Calculated properties

Compound & Symmetry & Case & Method & Remark & Result & measured \\
\hline
Al$_{5}$As$_{2}$PSe$_{3}$ & Pmm2 & at 300 K & r2SCAN & - & median group velocity of heat-carrying phonons along the direction of highest thermal conductivity 2.0 km s⁻¹; median lifetime of heat-carrying phonons along the direction of highest thermal conductivity 27 ps & - \\
CaGe$_{2}$ & P$\bar{3}$m1 & - & r2SCAN & - & ε″ (interband, 3 eV) 22; ε″ (interband, 5 eV) 8.4 & - \\
Li$_{2}$SiF$_{6}$ & P4$_{2}$/mnm & - & r2SCAN & - & conduction-band effective mass parallel to the ab plane 0.69 mₑ; electron effective mass along c 0.65 mₑ & - \\
Hf$_{4}$AlN$_{2}$ & Cmcm & - & r2SCAN & - & formation energy from the elements -1.2 eV/atom & - \\
CdTe$_{1-x}$S$_{x}$ (x = 0.257) & F$\bar{4}$3m & randomly mixed alloy & r2SCAN+rVV10 & - & alloy formation energy relative to the end members 19.4 meV per atom; interaction parameter Ω 0.203 eV per shared site; volumetric mass density 5.62 g/cc; V/V$_{Vegard}$ − 1 -0.5 % & - \\
Mg$_{14}$NiMnO$_{16}$ & Pmmm & - & HSE06 & - & largest unsigned sphere-projected magnetic moment among manganese sites 4.14 Bohr magnetons; largest unsigned sphere-projected magnetic moment among nickel sites 1.67 Bohr magnetons & - \\
NbAu$_{8}$ & I4/mmm & - & r2SCAN & - & magnitude of m$_{s}$(Nb) with SOC 0.00 Bohr magnetons & - \\
LaNi2AsN & Cmcm & (010) surface, ending in 2 Ni over As & r2SCAN & - & electron work function 4.8 eV & - \\
K$_{3}$CeAc$_{3}$O$_{8}$ & R$\bar{3}$m & - & r2SCAN & - & minimum cerium–oxygen bond distance d$_{min}$ 2.29 Å; minimum actinium–oxygen bond distance d$_{min}$ 2.51 Å; minimum potassium–oxygen bond distance d$_{min}$ 2.89 Å & - \\
Pb & Fm-3m & - & LDA & - & K$_{0}$ 53 GPa & bulk modulus 45.8 GPa (293 K, typical value) \\
LuN$_{2}$ & Fm$\bar{3}$m & - & PBEsol & doubtful: the cell is unstable against strain in DFT & single-crystal elastic constant C11 -38.78 GPa; single-crystal elastic constant C12 244.2 GPa; single-crystal elastic constant C44 46.44 GPa & - \\
MgZnO$_{2}$ & Pmc2$_{1}$ & O$_{\mathrm{i}}$, in the growth that favours it most & r2SCAN with HSE06 band edges & further charges may be stable & defect formation energy at mid-gap 2.47 eV & - \\
Mn$_{2}$FePd$_{5}$ & I4/mmm & - & r2SCAN & - & net magnetization 0.49 T; spin polarisation at the Fermi level 57 % & - \\
LiZn$_{2}$GaSe$_{4}$ & I$\bar{4}$2m & - & PBEsol & - & electron effective mass m* 0.14 mₑ & - \\
Ti3NiPd3As4 & Pm & - & r2SCAN & - & average partial charge on titanium by Bader partitioning 1.47 e; average partial charge on nickel by Bader partitioning -0.07 e; average partial charge on palladium by Bader partitioning -0.49 e; average partial charge on arsenic by Bader partitioning -0.72 e & - \\
RbVO2(IO3)2 & P-1 & electrons & r2SCAN+SOC & The electrons are so heavy that they may hop rather than move in bands, which the calculation assumes & 300 K Seebeck coefficient when doped to 1e+18 carriers per cubic centimeter -708 uV/K; 300 K Seebeck coefficient when doped to 1e+19 carriers per cubic centimeter -510 uV/K; 300 K Seebeck coefficient when doped to 1e+20 carriers per cubic centimeter -311 uV/K; 300 K Seebeck coefficient when doped to 1e+21 carriers per cubic centimeter -115 uV/K & - \\